Computed values

| crystal | space group | method | remark | result |
|---|---|---|---|---|
| KCr2F6 | No. 8 | PBE+U | - | unit cell volume (36 atoms) 537.1 Å³ |
| Ir2O3F | No. 10 | DFT (r2SCAN) | - | unit cell volume (Z = 4) 269.5 Å³; volume per atom 11.23 Å³ |
| TlGaF4 | P4/mmm | DFT (PBEsol) | doubtful: two programs disagree under PBEsol | unit cell volume 94.39 Å³; number of formula units Z 1; volume per atom 15.73 Å³ |
| Cu3FeS4 | No. 121 | MACE-MPA-0 (machine-learned potential) | - | unit cell volume 286.1 Å³; number of formula units Z 2 |
| MgPd2O3 | No. 71 | PET-OMat-S (machine-learned potential) | - | unit cell volume 132.6 Å³; number of atoms in the cell 12 |
| ZrWO4 | No. 141 | r2SCAN+U | - | unit cell volume 253.9 Å³; number of atoms in the cell 24 |
| HfVSi | P4/nmm | DFT (r2SCAN) | - | unit cell volume 95.22 Å³; number of atoms in the cell 6; volume per atom 15.87 Å³ |
| MgAgSb | F-43m | DFT (r2SCAN) | - | unit cell volume 275.3 Å³; number of atoms in the cell 12 |
| BaZnCuSi | R3m | vdW-DF | - | unit cell volume (hexagonal axes) 287.6 Å³; number of atoms in the cell 12 |
| Zn2Mg3Te5 | No. 119 | DFT (PBEsol) | - | unit cell volume 622.4 Å³; number of formula units Z 2 |
| ScTi2Tc2 | No. 166 | DFT (r2SCAN) | - | unit cell volume (hexagonal axes) 244.5 Å³; number of atoms in the cell 15; volume per atom 16.30 Å³ |
| TiNbSe2Te2 | No. 12 | vdW-DF2 | - | unit cell volume (Z = 4) 682.1 Å³ |